{"formula": "BiO4Y", "sg": "P2/c", "case": "Zr atom occupying an Y lattice site, in equilibrium with the competing phases the host would decompose into", "xc": "r2SCAN with HSE06 band edges", "remark": "further charges may be stable", "formation energy with Fermi level at valence band top (charge +1) [eV]": -1.40}
{"formula": "Sr2MgMoO6", "sg": "I4/m", "case": "Pr on Sr's site, in the growth that favours it most", "xc": "r2SCAN with HSE06 band edges", "remark": "further charges may be stable; Its formation energy is below zero at every Fermi level, so either the crystal takes up this defect in bulk, or a competing phase that would limit it isn't listed", "formation energy with Fermi level at valence band top (charge +1) [eV]": -3.12, "formation energy with Fermi level at valence band top (charge 0) [eV]": -0.19}
{"formula": "high-pressure clinoenstatite (MgO3Si)", "sg": "C2/c", "case": "Co atom occupying a Mg lattice site, Wyckoff site 4e at 0, 0.1, 0.25, growth conditions giving the lowest defect formation energy", "xc": "r2SCAN with HSE06 band edges", "formation energy with Fermi level at valence band top (charge +1) [eV]": -1.71, "formation energy with Fermi level at valence band top (charge 0) [eV]": 0.34, "formation energy with Fermi level at valence band top (charge -1) [eV]": 5.92}
{"formula": "AlGa3N4", "sg": "P-43m", "case": "Ho atom occupying a Ga lattice site, in the growth limit that most favours this defect", "xc": "r2SCAN with HSE06 band edges", "formation energy with Fermi level at valence band top (charge +1) [eV]": 1.76, "formation energy with Fermi level at valence band top (charge 0) [eV]": 1.92}